Computed values

Within LDA, Fe4HfZr [#216] (uniaxial [001] strain of +1%) (remark: doubtful) is found to have a MAE (positive for easy axis) of 0.017 meV per atom, a magnetocrystalline anisotropy energy density (positive for an easy axis) of 0.212 MJ/m³, an orbital moment of the most magnetic element of 0.061 Bohr magnetons, an elastic strain energy of 0.567 meV per atom and a uniaxial stress σ (positive in tension) of 1.323 GPa.
GeMnPt [#194] was studied in PBEsol (remark: doubtful), where its MAE (positive for easy axis) equals 0.454 meV per atom and its magnetocrystalline anisotropy energy density (positive for an easy axis) equals 5.035 MJ/m³.
Within LDA, Co2FeRh [#119] (remark: doubtful) is found to have a MAE (positive for easy axis) of -0.086 meV per atom, a magnetocrystalline anisotropy energy density (positive for an easy axis) of -1.285 MJ/m³ and an orbital moment of the most magnetic element of 0.052 Bohr magnetons.